Simulation summary

| crystal | symmetry | case | theory | result | observed |
|---|---|---|---|---|---|
| trigonal NiCu2 | No. 164 | [11-20] axis strained uniaxially by +0.75% | DFT-HSE06 | lowest Γ-point phonon frequency excluding acoustic modes (imaginary reported as negative) 99.38 cm^-1 | - |
| β-Al2TiO5 | Cmcm | -0.75% biaxial strain in the (100) plane | DFT-r2SCAN | lowest Γ-point phonon frequency excluding acoustic modes (imaginary reported as negative) 178.2 cm^-1; average ε∞ 3.848; directionally averaged long-wavelength refractive index 1.962 | unstrained Al2TiO5 (orthorhombic, Cmcm): refractive index = 1.98 (at 589 nm, least principal value) |
| trigonal La3In2Ga | No. 164 | under uniaxial strain of +1.5% in the [11-20] direction, other dimensions fixed | DFT-r2SCAN | lowest Γ-point phonon frequency excluding acoustic modes (imaginary reported as negative) 58.93 cm^-1 | - |
| trigonal Ga4B2As3Sb3 | No. 156 | +1.5% biaxial strain parallel to (0001) | DFT-r2SCAN | lowest Γ-point phonon frequency excluding acoustic modes (imaginary reported as negative) 35.68 cm^-1 | - |
| tetragonal ZrTi2CuCd2 | No. 139 | - | DFT-r2SCAN | lowest Γ-point phonon frequency excluding acoustic modes (imaginary reported as negative) 59.41 cm^-1 | - |
| tetragonal Mn4BC | No. 97 | - | SevenNet-l3i5 (machine-learned potential) | lowest Γ-point phonon frequency excluding acoustic modes (imaginary reported as negative) -406.0 cm^-1 | - |
| In2SnBr2I2 | C2/m | - | SevenNet-l3i5 (machine-learned potential) | lowest Γ-point phonon frequency excluding acoustic modes (imaginary reported as negative) -39.20 cm^-1 | - |
| orthorhombic BaSn3Te4 | No. 65 | - | PET-MAD-S 1.6 (machine-learned potential) | lowest Γ-point phonon frequency excluding acoustic modes (imaginary reported as negative) -65.52 cm^-1 | - |
| ilmenite-type magnesium metagermanate | - | [0001] axis strained uniaxially by -1% | r2SCAN+D3(BJ) | lowest Γ-point phonon frequency excluding acoustic modes (imaginary reported as negative) 209.1 cm^-1; average ε∞ 3.373; directionally averaged long-wavelength refractive index 1.837; birefringence (ne − no) -0.086 | unstrained MgGeO3 (phase not stated): refractive index = 1.755 (at 589 nm, middle principal value) |
| SrRh2B2N | I4/mmm | at 5 GPa | DFT-r2SCAN | lowest Γ-point phonon frequency excluding acoustic modes (imaginary reported as negative) 133.1 cm^-1 | - |
| cubic NbMoNiAl | No. 216 | - | DFT-r2SCAN | lowest Γ-point phonon frequency excluding acoustic modes (imaginary reported as negative) 184.6 cm^-1 | - |
| rhombohedral InAl3NSb3 | No. 160 | - | DFT-PBEsol | lowest Γ-point phonon frequency excluding acoustic modes (imaginary reported as negative) 34.35 cm^-1 | - |
| orthorhombic Hg4Se3S | No. 38 | pressurized to 4 GPa | DFT-r2SCAN | lowest Γ-point phonon frequency excluding acoustic modes (imaginary reported as negative) -30.03 cm^-1 | - |
| Sr2Bi2O7 | Imma | - | CHGNet 0.3.0 (machine-learned potential) | lowest Γ-point phonon frequency excluding acoustic modes (imaginary reported as negative) -89.88 cm^-1 | - |
| tetragonal Ta8Al | No. 139 | +0.5% biaxial strain parallel to (001) | PET-OMAD-S (machine-learned potential) | lowest Γ-point phonon frequency excluding acoustic modes (imaginary reported as negative) 52.57 cm^-1 | - |
| orthorhombic PbGe | No. 44 | - | SevenNet-l3i5 (machine-learned potential) | lowest Γ-point phonon frequency excluding acoustic modes (imaginary reported as negative) 17.92 cm^-1 | - |
| rhombohedral InB4NAs4 | No. 160 | -1.2% biaxial strain parallel to (10-10) | DFT-r2SCAN | lowest Γ-point phonon frequency excluding acoustic modes (imaginary reported as negative) 65.42 cm^-1 | - |
| rhombohedral RbPtF6 | No. 166 | - | SevenNet-l3i5 (machine-learned potential) | lowest Γ-point phonon frequency excluding acoustic modes (imaginary reported as negative) -34.05 cm^-1 | - |
| LuCuSn | P63/mmc | - | DFT-r2SCAN | lowest Γ-point phonon frequency excluding acoustic modes (imaginary reported as negative) -115.3 cm^-1 | - |
| orthorhombic Nb6Pd3Au | No. 38 | - | DFT-PBEsol | lowest Γ-point phonon frequency excluding acoustic modes (imaginary reported as negative) 46.91 cm^-1 | - |
| La2AgP2O | C2/m | - | DFT-PBEsol | lowest Γ-point phonon frequency excluding acoustic modes (imaginary reported as negative) 51.59 cm^-1 | - |
| rhombohedral VTiCN | No. 160 | pressurized to 2.5 GPa | DFT-HSE06 | lowest Γ-point phonon frequency excluding acoustic modes (imaginary reported as negative) 199.4 cm^-1 | - |
| tetragonal BaTa2O6 (barium metatantalate) | No. 123 | - | DFT-PBEsol | lowest Γ-point phonon frequency excluding acoustic modes (imaginary reported as negative) 67.75 cm^-1; average ε∞ 5.484; isotropically averaged linear thermal expansion coefficient (TEC) at 300 K 7.164 10⁻⁶/K; basal-plane linear expansion coefficient α⊥ at 300 K -0.860 10⁻⁶/K; CTE ∥ c at 300 K 23.21 10⁻⁶/K; Grüneisen parameter at 300 K 1.922 | - |
| orthorhombic Si2Se3S | No. 42 | - | PET-OMAD-S (machine-learned potential) | lowest Γ-point phonon frequency excluding acoustic modes (imaginary reported as negative) -168.7 cm^-1 | - |
| rhombohedral V4WC4N | No. 166 | - | SevenNet-0 (machine-learned potential) | lowest Γ-point phonon frequency excluding acoustic modes (imaginary reported as negative) -189.9 cm^-1 | - |
| Na2MgZrTe4 | P2/m | - | SevenNet-l3i5 (machine-learned potential) | lowest Γ-point phonon frequency excluding acoustic modes (imaginary reported as negative) 30.24 cm^-1 | - |
| cubic HfFe5 | No. 216 | - | PET-OMat-S (machine-learned potential) | lowest Γ-point phonon frequency excluding acoustic modes (imaginary reported as negative) 146.7 cm^-1 | - |
| hexagonal HfAlSi | No. 189 | - | DFT-PBEsol | lowest Γ-point phonon frequency excluding acoustic modes (imaginary reported as negative) 93.17 cm^-1; phonon-limited basal-plane resistivity at 300 K 57.38 μΩ·cm; phonon contribution to the c-axis resistivity at 300 K 47.28 μΩ·cm; λep 0.740; 300 K electron mean free path 3.900 nm | - |
| monoclinic Si2SnGe | No. 9 | [001] axis strained uniaxially by +1% | DFT-PBEsol | lowest Γ-point phonon frequency excluding acoustic modes (imaginary reported as negative) 69.47 cm^-1 | - |
| trigonal Mg2Al2S2Se3 | No. 164 | [1-100] axis strained uniaxially by -1.5% | rVV10 | lowest Γ-point phonon frequency excluding acoustic modes (imaginary reported as negative) 37.85 cm^-1 | - |
| L12 PtPd3 | Pm-3m | - | DFT-r2SCAN | lowest Γ-point phonon frequency excluding acoustic modes (imaginary reported as negative) 133.6 cm^-1 | - |
| tetragonal LiZn2ScO4 | No. 121 | - | DFT-HSE06 | lowest Γ-point phonon frequency excluding acoustic modes (imaginary reported as negative) 157.9 cm^-1 | - |